DFT results

r2SCAN+rVV10 predicts that C4H9NO3 [P212121] has an energy above hull of 117 meV/atom, a cohesive energy of 4.37 eV/atom and a density of 1.43 g/cm³. r²SCAN gives Sr₂Ag₂TeSeF₂ [P4mm] an energy above hull of 17 meV/atom, a cohesive energy of 4.19 eV/atom, a density of 6.15 g/cm³ and a formation energy with spin-orbit coupling of -2.202 eV/atom. r2SCAN+rVV10 predicts that C11H10N2O2 [Cc] has an energy above hull of 258 meV/atom, a cohesive energy of 5.06 eV/atom and a density of 1.44 g/cm³. r2SCAN+rVV10 gives Rb₃CuTe₂ [R3̄c] an energy above hull of 57 meV/atom, a cohesive energy of 2.84 eV/atom, a density of 3.59 g/cm³ and a formation energy with spin-orbit coupling of -0.894 eV/atom. r²SCAN gives Na4PtSc3O8 [C2/m] an energy above hull of 69 meV/atom, a cohesive energy of 5.36 eV/atom, a density of 4.90 g/cm³, a formation energy with spin-orbit coupling of -2.560 eV/atom and a cohesive energy with spin-orbit coupling of 5.32 eV/atom. r2SCAN+rVV10 predicts that C₁₄H₁₀FN₃O [P1̄] has an energy above hull of 272 meV/atom, a cohesive energy of 5.27 eV/atom and a density of 1.53 g/cm³. r2SCAN+U predicts that RbPu(CO3)2 [C2/c] has an energy above hull of 0.0 meV/atom and a density of 5.14 g/cm³. r2SCAN+U predicts that V₂O₃(OH) [Pm] has an energy above hull of 30 meV/atom and a density of 4.36 g/cm³. r2SCAN+rVV10 predicts that C₉H₁₀Br₃NO [P1̄] has an energy above hull of 275 meV/atom, a cohesive energy of 4.46 eV/atom and a density of 2.48 g/cm³. r2SCAN+rVV10 predicts that RbPoS₃ [P1̄] has an energy above hull of 0.0 meV/atom, a cohesive energy of 3.05 eV/atom, a density of 4.42 g/cm³ and a formation energy with spin-orbit coupling of -0.475 eV/atom. r²SCAN gives Na₄Al₃Ge₃O₁₂I sodalite an energy above hull of 0.0 meV/atom, a cohesive energy of 5.07 eV/atom, a density of 3.05 g/cm³ and a formation energy with spin-orbit coupling of -2.370 eV/atom. r²SCAN gives KNiNpS3 [Cmcm] an energy above hull of 0.0 meV/atom, a cohesive energy of 4.62 eV/atom, a density of 5.04 g/cm³ and a formation energy with spin-orbit coupling of -1.484 eV/atom. r²SCAN predicts that RbNaPtP₂ [Cmcm] has an energy above hull of 33 meV/atom, a cohesive energy of 3.50 eV/atom, a density of 5.05 g/cm³ and a formation energy with spin-orbit coupling of -0.634 eV/atom. r²SCAN gives SrAg₂PdF₆ [P2₁/c] an energy above hull of 58 meV/atom, a cohesive energy of 3.81 eV/atom and a density of 5.64 g/cm³. r²SCAN gives RbPtF₆ [P1̄] an energy above hull of 0.0 meV/atom, a cohesive energy of 3.40 eV/atom, a density of 5.23 g/cm³ and a formation energy with spin-orbit coupling of -1.983 eV/atom. r2SCAN+U gives Rb2PuSi3O9 [P63/m] an energy above hull of 0.0 meV/atom and a density of 4.50 g/cm³.